| Formula | Symmetry | System | Method | Magnetic moment [μ_B/atom] |
|---|---|---|---|---|
| MnGa12 | Im-3 | (001) surface, 11.2 Å film | HSE12s | 0.3 |